Calculated properties

Formula  Functional  Work of separation per unit area [J m⁻²]  Minimum atom–atom distance between film and substrate [angstrom]  Interface dipole potential step ΔV [eV]
MgB₇(001) grown on cubic ZnS(110)  r2SCAN+rVV10  1.66  1.89  -0.183